Calculations on ordered Na₀.₅Li₀.₅Ta₀.₅Nb₀.₅O₃ (space group #5) with DFT (PBE) yield a cell volume V of 266.8 Å³, a number of atoms in the cell of 20 and a volume per atom of 13.34 Å³.

Calculations on MnKF₃ (space group #140) with DFT (PBEsol) (remark: not the ground state) yield a unit cell volume of 289.7 Å³ and a number of formula units Z of 4.